First-principles data

rSCAN predicts that trigonal N5 Nb2 Ta2 V1 [P3m1] has a DOS within ~0.2 eV of EF of 0.067 states/eV per atom.